Simulation summary

Within r2SCAN+rVV10, Bi2 Si2 Zn1 (space group R-3m) is found to have a unit cell volume (hexagonal axes) of 378.9 Å³ and a number of atoms in the cell of 15. anti-CdCl2-type dicesium oxide was studied in PET-MAD-S 1.6+D3(BJ) (machine-learned potential) (remark: doubtful: it relaxed to a cell whose proportions differ from the given one's by over 8%), where its unit cell volume (hexagonal axes) equals 286.7 Å³, its number of formula units Z equals 3 and its volume per atom equals 31.85 Å³. Ag2 Au1 In1 (space group I-4m2) was studied in BEEF-vdW, where its unit-cell volume equals 157.7 Å³ and its number of formula units Z equals 2. Within r2SCAN, Ag2 Al1 Ga1 Te4 (space group I-4) is found to have a volume of the unit cell of 491.2 Å³ and a number of formula units Z of 2.